{"formula": "rhombohedral YRb3I6", "sg": "R-3", "xc": "PBEsol+D3(BJ)-ATM", "remark": "doubtful: it relaxed to a cell whose proportions differ from the given one's by over 8%", "unit-cell volume (hexagonal axes, 30 atoms) [Å³]": 1356}
{"formula": "Rb2MnCl4", "sg": "I4/mmm", "xc": "r²SCAN+U", "unit cell volume (14 atoms) [Å³]": 416.2}